With GGA-PBE, we obtain for ZrGeSi4N8 (Pm) a unit cell volume (14 atoms) of 168.4 Å³.

With GGA-PBE, we obtain for Pd4Tb3Ge4 (Immm) a volume of the conventional unit cell (22 atoms) of 419.8 Å³.